Simulation summary

According to DFT-PBEsol, BCoNi in Ima2, no. 46 (remark: doubtful) has a magnetic moment of 0.34 μB/formula unit. At the DFT-r2SCAN level, ErFe4P2 in P42/mnm, no. 136 (remark: 4f moments left out) shows a magnetic moment of 10.28 μB/formula unit. At the DFT-r2SCAN level, MgCoO2 in Pmn21 (remark: not the ground state) shows a magnetic moment of 3.0 μB/formula unit. At the DFT-HSE06 level, GaMg2NiO6 in R3, no. 146 (remark: another spin order may be lower) shows a magnetic moment of 1.0 μB/formula unit. According to DFT-PBEsol, CoFe6Ni in P4/mmm, no. 123 (remark: another spin order may be lower) has a magnetic moment of 17.38 μB/formula unit. According to DFT-r2SCAN, S2Si in P42/mnm, no. 136 has a magnetic moment of 0.00 μB/formula unit. At the DFT-PBE level, F4FeLi2 in Cmmm, no. 65 shows a magnetic moment of 0.00 μB/formula unit. At the DFT-r2SCAN level, hexagonal antiperovskite Ba3SbN in P63/mmc shows a magnetic moment of 0.00 μB/formula unit. According to DFT-PBE, B6Ca3Rh8 in Fmmm, no. 69 has a magnetic moment of 0.00 μB/formula unit. At the r2SCAN+rVV10 level, Cs2IO6Y in Fm-3m, no. 225 shows a magnetic moment of 0.00 μB/formula unit. At the DFT-r2SCAN level, Ni8Y3 in P-4m2, no. 115 (remark: the magnetic order is undecided) shows a magnetic moment of 1.2 μB/formula unit. At the DFT-r2SCAN level, LaNb3Ga2B4 in Pmmm shows a magnetic moment of 0.00 μB/formula unit. According to DFT-r2SCAN, In2C in Pma2 has a magnetic moment of 0.00 μB/formula unit. According to r2SCAN+rVV10, NpPb2S4 in Pbam, no. 55 has a magnetic moment of 3.00 μB/formula unit. According to DFT-r2SCAN, Cu2InLa in Fm-3m, no. 225 has a magnetic moment of 0.00 μB/formula unit. According to DFT-r2SCAN, Al3FeO6 in Pc, no. 7 has a magnetic moment of 0.00 μB/formula unit. At the DFT-r2SCAN level, Cl4CrCs2 in Cmce, no. 64 (remark: the magnetic order is undecided) shows a magnetic moment of 4.00 μB/formula unit. According to DFT-PBEsol, BeNi2Si in Fm-3m, no. 225 has a magnetic moment of 0.00 μB/formula unit. At the DFT-r2SCAN level, Ca2NiO6Re in I4/m, no. 87 (remark: another spin order may be lower) shows a magnetic moment of 2.96 μB/formula unit. According to DFT-r2SCAN, Li2ThPb in Fm-3m has a magnetic moment of 0.00 μB/formula unit. According to DFT-r2SCAN, BaRh2Th in Pmmn, no. 59 has a magnetic moment of 0.00 μB/formula unit. At the DFT-r2SCAN level, BaLaPt50 in R-3, no. 148 (remark: the magnetic order is undecided) shows a magnetic moment of 7.31 μB/formula unit. According to DFT-PBE, AgCo in P-6m2, no. 187 (remark: another spin order may be lower) has a magnetic moment of 1.75 μB/formula unit. According to DFT-PBEsol, Ag2Al6Co6Cu in Fmmm, no. 69 (remark: another spin order may be lower) has a magnetic moment of 6.83 μB/formula unit.